Simulation summary

Crystal; Space group; Case; Theory; Remark; Result
CuSnIrS4; Imma, No. 74; -; DFT-r2SCAN; -; "formation energy relative to the convex hull 0.0 meV atom⁻¹; cohesive energy 4.28 eV/atom; mass per unit volume 6.34 g/cc; formation energy E_f calculated with spin–orbit coupling (SOC) -0.550 eV/atom"
TaCo2B2; C2/m, No. 12; (311)-oriented surface; DFT-r2SCAN; -; surface formation energy 2.9 J/m2
Ba4Se3S; R-3m; holes; HSE06 + SOC; -; "thermopower at 300 K for a doping level of 1e+18 cm⁻³ 524 uV/K; thermopower at 300 K for a doping level of 1e+19 cm⁻³ 329 uV/K; thermopower at 300 K for a doping level of 1e+20 cm⁻³ 155 uV/K; thermopower at 300 K for a doping level of 1e+21 cm⁻³ 74 uV/K"
Pt4Ag; I4/mmm, No. 139; -; DFT-r2SCAN; -; net magnetization 0.2 μB/atom
RhPd2Sb6; P-31m, No. 162; -; DFT-r2SCAN; -; "volume-normalized absorption cross section of a small nanosphere in water (400–700 nm) 11 μm²/μm³; volume-normalized absorption cross section of a small nanosphere in water (700–1350 nm) 3.5 μm²/μm³"
VCr2Ir3; Cmmm, No. 65; -; DFT-r2SCAN; -; DOS at the Fermi level 0.62 per eV per atom
Au2Pd2SnBi; Cmcm, No. 63; at the lattice parameters of Au2Cu2SnBi; DFT-r2SCAN; -; density of states N(E) averaged over approximately E_F ± 0.4 eV 0.434 states/eV per atom
HfCoIrZn; F-43m, No. 216; -; DFT-r2SCAN; -; "modulus of elasticity in shear 64.1 GPa; elastic modulus (E) 172 GPa; Poisson ratio 0.34; mass per unit volume 14 g/cc; B 180 GPa; universal anisotropy factor A_U 1.2"
Li2Ba4Cd3As6; Cmcm, No. 63; -; DFT-HSE06; -; calculated VBM–CBM gap 1.0 eV
Sr2LuUO6; Fm-3m, No. 225; -; r2SCAN+U; -; net magnetization 0.0 μB/atom
AgGaAl4S8; P-42m; -; DFT-r2SCAN; -; "high-frequency relative permittivity 4.87; ionic dielectric constant ε_ion 2.60; real part of the refractive index 2.21; Δn 0.035; reflectance in the transparent region below the gap 0.142; electronic polarizability volume 40.9 Å³ per formula unit"
WSi; Amm2, No. 38; -; DFT-HSE06; -; "density of states N(E) averaged over approximately E_F ± 0.4 eV 0.269 states/eV per atom; maximum phonon frequency at Γ (simulation cell) 446.4 1/cm"
K2SiO2S; P-1; -; r2SCAN + SOC; -; "VB spin splitting 0.00 meV; valence-band spin-splitting constant 0.00 eV Å; conduction-band spin splitting Δ_c 0.00 meV; conduction-band spin-splitting constant α 0.00 eV Å"
C12H16N2O2S; P-1, No. 2; -; r2SCAN+rVV10 shifted to the HSE06 gap; -; "refractive index n at 27° from [010] (λ = 589 nm) 1.67; real part of the refractive index at 589 nm with the electric field 44° off the a axis 1.76; n(589 nm) at 31° from c 1.80"
In2SbGaAlAs5; Cm; -; GLLB-SC; -; calculated lowest direct band-gap energy E_dir 0.978 eV
ZnAlON; Pca21, No. 29; mobile electrons; HSE06 + SOC; -; "maximum PF/τ at 300 K 2.3 ×10¹⁰ W/(m K² s); maximum PF/τ at 600 K 6.3 ×10¹⁰ W/(m K² s); maximum PF/τ at 900 K 11 ×10¹⁰ W/(m K² s)"
Li2CdSiTe4; P1, No. 1; -; DFT-HSE06; -; calculated lowest direct band-gap energy E_dir 1.808 eV
CsS3; P-1, No. 2; -; r2SCAN + SOC; -; 900 K conductivity-to-relaxation-time ratio (undoped) 7.7e-05 ×10¹⁸ per Ω m s
epsilon-tantalum mononitride; P-62m, No. 189; nitrogen 1s core state; DFT-HSE06; -; BE relative to E_F 397.75 eV
NaAtO3; Pnma, No. 62; -; DFT-r2SCAN; -; electron band mass 1.40 m0
Pd3Cd2In2; R-3m; -; DFT-r2SCAN; -; "hyperbolic bandwidth 0.00 eV; mean ε2 over 800–2500 nm (interband only, no Drude term) 41"
La3Ag6In5; Immm, No. 71; -; DFT-r2SCAN; -; "hyperbolic bandwidth 0.00 eV; mean ε2 over 800–2500 nm (interband only, no Drude term) 36"
MnTe(10-10) (P63/mmc) covered by Nb3S4(11-20) (P63/m); -; -; r2SCAN+rVV10; this method failed a lab check: work of separation; work of separation per unit area 0.63 J/m2
YFeGa5; P4/mmm, No. 123; -; DFT-r2SCAN; metallic, and in good metals electrons carry most of the heat; "B/G 1.47; longitudinal speed of sound 4.89 km s⁻¹; speed of sound (transverse waves) 2.92 km s⁻¹; average sound velocity 3.23 km s⁻¹; Θ_D 371 K; minimum lattice thermal conductivity κ_min 0.89 W m⁻¹ K⁻¹"